First-principles data

| formula | symmetry | method | result |
|---|---|---|---|
| SrNi4P2 | Cmmm | PET-OMat-S (machine-learned potential) | unit cell volume 210.9 Å³; number of formula units Z 2; volume per atom 15.06 Å³ |
| Sr4BiMoH4 | Cmmm | HSE | unit cell volume (Z = 2) 471.7 Å³; volume per atom 23.58 Å³ |
| ZrCuSiP | P4/nmm | GGA-PBEsol | unit cell volume 118.3 Å³; number of formula units Z 2 |
| In4TeSe2S | P3m1 | PBE+D3(BJ) | unit cell volume 239.7 Å³; number of formula units Z 1 |
| Sr3CaHg8 | Cm | HSE | unit cell volume (24 atoms) 679.6 Å³ |
| Pt5Al | P4/mmm | PET-OMat-S (machine-learned potential) | unit cell volume (Z = 1) 91.45 Å³; volume per atom 15.24 Å³ |
| Bi4GeSe3 | P2/c | GGA-PBEsol | unit cell volume 431.7 Å³; number of atoms in the cell 16 |
| NbWS2Se2 | P-6m2 | PBE+D3(BJ) | unit cell volume 114.9 Å³; number of formula units Z 1; volume per atom 19.16 Å³ |